Computed values

ScHg2CuSe4 in I-4 was studied in SevenNet-l3i5 (machine-learned potential), where its cell volume (Z = 2) equals 444.8 Å³ and its volume per atom equals 27.80 Å³.

Al2AgY in Cmcm was studied in r2SCAN meta-GGA, where its cell volume (16 atoms) equals 315.2 Å³ and its volume per atom equals 19.70 Å³.

Within DFT (PBEsol), AlB2 in P6/mmm is found to have a cell volume (3 atoms) of 25.41 Å³.

Within r²SCAN+rVV10, Nb2MoTe6 in C2/m is found to have a cell volume (18 atoms) of 485.7 Å³.

Within r2SCAN meta-GGA, Mg6Ir in Cmcm is found to have a cell volume (Z = 4) of 565.3 Å³.

Ni3B in Pnma was studied in SevenNet-0 (machine-learned potential), where its cell volume (16 atoms) equals 150.6 Å³.

AlGaTe2 in Cm was studied in PET-OMat-S+D3(BJ) (machine-learned potential), where its cell volume equals 721.8 Å³ and its number of atoms in the cell equals 24.

Ga3P2N in P3m1 was studied in vdW-DF, where its cell volume equals 113.5 Å³, its number of atoms in the cell equals 6 and its volume per atom equals 18.92 Å³.

In5GeS4 in I4/m was studied in PET-OMat-S (machine-learned potential), where its cell volume (Z = 2) equals 463.4 Å³.

Within r2SCAN meta-GGA, Ta4ZrS8 in P6_3/mmc is found to have a cell volume of 496.9 Å³ and a number of formula units Z of 2.

rock-salt CrN in Fm-3m was studied in r2SCAN meta-GGA, where its cell volume equals 71.04 Å³ and its number of formula units Z equals 4.

Cu4PdY in P-6m2 was studied in r2SCAN meta-GGA, where its cell volume equals 91.02 Å³ and its number of formula units Z equals 1.

Zr2HfSe6 in P-3m1 was studied in DFT (PBEsol), where its cell volume equals 203.7 Å³ and its number of atoms in the cell equals 9.

Within r²SCAN+rVV10, Al3BC in P63/mmc is found to have a cell volume of 120.4 Å³ and a number of atoms in the cell of 10.

CsCl-type CsBr in Pm-3m was studied in r²SCAN+SOC, where its cell volume (2 atoms) equals 80.82 Å³.

P2OS2 in C2/m was studied in HSE06+D3, where its cell volume equals 346.9 Å³, its number of atoms in the cell equals 20 and its volume per atom equals 17.34 Å³.